Computed values

KCu$_{2}$F$_{6}$ (Ima2); r2SCAN+rVV10; total density of states (TDOS) at E$_{F}$ 0.12 per eV per atom
MnCo$_{4}$P (P4/nmm); r²SCAN; total density of states (TDOS) at E$_{F}$ 0.521 per eV per atom
ScRh$_{3}$H$_{2}$ (R3m); r²SCAN; total density of states (TDOS) at E$_{F}$ 0.50 per eV per atom
AuSbTe (C2/m); r²SCAN; total density of states (TDOS) at E$_{F}$ 0.292 per eV per atom